Calculated properties

Calculations on TaMoN2 (P-3m1, #164) with PBEsol yield a volume of the unit cell of 40.71 Å³ and a number of atoms in the cell of 4.
With r2SCAN, we obtain for U9B2N9 (P3m1, #156) a unit cell volume (Z = 1) of 283.0 Å³.
Calculations on Li2O2 (P21/c) with r2SCAN yield a unit cell volume (Z = 2) of 70.64 Å³.
Calculations on CdZnGa4O8 (F-43m, #216) with PBEsol yield a volume of the unit cell of 612.8 Å³ and a number of atoms in the cell of 56.
With HSE06, we obtain for HfTiMoAg (P4mm, #99) a conventional cell volume (4 atoms) of 71.28 Å³.
With SevenNet-l3i5+D3(BJ) (machine-learned potential), we obtain for AsGaO2S (P4mm, #99) a volume of the unit cell of 72.40 Å³ and a number of formula units Z of 1.
With r2SCAN+rVV10, we obtain for Mg2SnSiAs4 (I-4, #82) a unit cell volume (16 atoms) of 403.7 Å³.
With r2SCAN, we obtain for RbCaH3 (Pm-3m) a cell volume of 92.10 Å³, a number of formula units Z of 1 and a volume per atom of 18.42 Å³.
Calculations on CuCo4AlSe8 (F-43m, #216) with PET-OMat-S (machine-learned potential) yield a cell volume of 1041 Å³ and a number of atoms in the cell of 56.
With PBEsol, we obtain for Cs2WO3Te (C2/m, #12) a cell volume (28 atoms) of 827.4 Å³.
Calculations on Ge7C (Pm, #6) with GFN1-xTB (tight binding) yield a cell volume V of 170.1 Å³, a number of atoms in the cell of 8 and a volume per atom of 21.26 Å³.
Calculations on Ba2PdO3 (Immm) with r2SCAN yield a unit cell volume of 210.0 Å³, a number of formula units Z of 2 and a volume per atom of 17.50 Å³.